First-principles data

[DFT (PBEsol)] NiRhCu6 in P4/mmm: volume of the conventional unit cell = 92.43 Å³, number of formula units Z = 1